Simulation summary

We ran r²SCAN on Sc4Co7Ge6 [Im-3m] and found that its unit cell volume is 475.7 Å³ and its number of atoms in the cell is 34.

When zinc-blende InP is calculated with PET-OMAD-S (machine-learned potential), the volume of the conventional unit cell (Z = 4) is 203.4 Å³.

We ran r2SCAN+rVV10 on Ca2Pb [P63/mmc] and found that its unit cell volume is 182.5 Å³ and its number of atoms in the cell is 6.

When Ba4PdTe3 [Im-3m] is calculated with r2SCAN+rVV10, the unit-cell volume (16 atoms) is 565.9 Å³.